Simulation summary

Mg8S4Se3Te (space group P3m1) / GGA-PBE / unit-cell volume 411.6 Å³ / number of formula units Z 1
VNbTi4Si4 (space group P4/m) / PET-MAD-S 1.6 (machine-learned potential) / volume of the unit cell (10 atoms) 149.1 Å³
NiPt5Co4 (space group P2/m) / PET-OMat-S (machine-learned potential) / volume of the unit cell (Z = 1) 134.2 Å³
NbW3C4 (space group Cmm2) / rVV10 / unit cell volume 175.7 Å³ / number of formula units Z 2
In2Li2GeS6 (space group Cc) / GGA-PBEsol / cell volume V (Z = 4) 979.4 Å³ / volume per atom 22.26 Å³
IrLa5Sb2 (space group Pnma) / r²SCAN+rVV10 / cell volume V 992.6 Å³ / number of formula units Z 4
HfSnS4 (space group Pc) / GGA-PBE / cell volume 250.4 Å³ / number of formula units Z 2
PdCu2TlO4 (space group I4/mmm) / r²SCAN+rVV10 / volume of the conventional unit cell 409.0 Å³ / number of atoms in the cell 32 / volume per atom 12.78 Å³
FeSi (space group P6/mmm) / GGA-PBEsol / unit cell volume (6 atoms) 75.72 Å³
Al5Ni2Sc (space group I4/mmm) / r²SCAN / volume of the unit cell (Z = 2) 232.0 Å³
In3Zr (space group Pm-3m) / PET-MAD-S 1.6 (machine-learned potential) / cell volume (4 atoms) 89.56 Å³
orthorhombic PbBaO3 / vdW-DF-cx / unit-cell volume 318.6 Å³ / number of atoms in the cell 20
Ga8CoLa2 (space group P4/mmm) / r²SCAN / conventional cell volume (Z = 1) 216.9 Å³
Sn2Hg2S3Te (space group P4mm) / GGA-PBEsol / unit-cell volume 192.8 Å³ / number of formula units Z 1 / volume per atom 24.09 Å³
Cu3V (space group Pm-3m) / WC / volume of the unit cell (Z = 1) 49.47 Å³ / volume per atom 12.37 Å³
CoCu2In2 (space group P3m1) / BLYP / unit cell volume (5 atoms) 89.88 Å³
PdSe (space group Fm-3m) / PET-OMAD-S (machine-learned potential) / unit-cell volume 139.9 Å³ / number of formula units Z 4
AlAg (space group Cmme) / HSE / volume of the conventional unit cell (16 atoms) 268.5 Å³ / volume per atom 16.78 Å³
ReCl4 (space group Fdd2) / r²SCAN+rVV10 / unit-cell volume (40 atoms) 908.0 Å³
La3N2S (space group P-3m1) / GGA-PBEsol / cell volume V 120.4 Å³ / number of formula units Z 1
B1 ScSb / GGA-PBE / volume of the conventional unit cell 204.0 Å³ / number of atoms in the cell 8 / volume per atom 25.50 Å³
AlSiPN4 (space group P21/m) / r²SCAN / conventional cell volume (14 atoms) 148.7 Å³
InSr3O (space group Pm-3m) / HSE / unit-cell volume (Z = 1) 141.7 Å³ / volume per atom 28.34 Å³
ordered InAs0.5P0.5 (space group Cm) / GGA-PBEsol / unit cell volume (16 atoms) 428.2 Å³
CSi5 (space group P3m1) / GFN1-xTB (tight binding) / volume of the unit cell 218.3 Å³ / number of formula units Z 2 / volume per atom 18.19 Å³
AgCuBa2O8 (space group P1) / GGA-PBEsol (remark: doubtful: it relaxed to a cell whose proportions differ from the given one's by over 8%) / unit cell volume 179.3 Å³ / number of atoms in the cell 12
Ti2SrBaO6 (space group P4/mmm) / r²SCAN / unit-cell volume 123.8 Å³ / number of atoms in the cell 10
AuAgNi8 (space group P2/m) / HSEsol (remark: doubtful: the cell isn't fully relaxed) / unit cell volume 123.3 Å³ / number of atoms in the cell 10
CrMoAs4 (space group Cm) / HSE / cell volume V (Z = 2) 187.7 Å³
Ta5Al (space group C2/m) / HSE / volume of the unit cell 213.8 Å³ / number of formula units Z 2 / volume per atom 17.82 Å³
HfBa2OS3 (space group Immm) / MS-PBEl / volume of the unit cell (14 atoms) 343.2 Å³
C22H2F10O2Se3 (space group P-1) / rVV10 / unit-cell volume (78 atoms) 1022 Å³